Crystal & Symmetry & Functional & Result \\
\hline
MgIrPtZn & F-43m & DFT-r2SCAN & reflectance (λ = 450 nm) 56 %; reflectance (λ = 550 nm) 59 %; reflectance (λ = 633 nm) 62 %; reflectance (λ = 650 nm) 62 % \\
Ti4Co3Ir & R-3m & DFT-r2SCAN & 3d-projected electron count per Ti site in the occupied bands 2.9; mean energy of the filled titanium 3d states measured from the Fermi level -2.46 eV; 3d-projected electron count per Co site in the occupied bands 7.8; mean energy of the filled cobalt 3d states measured from the Fermi level -2.63 eV; 5d-projected electron count per Ir site in the occupied bands 7.9; mean energy of the filled iridium 5d states measured from the Fermi level -3.98 eV \\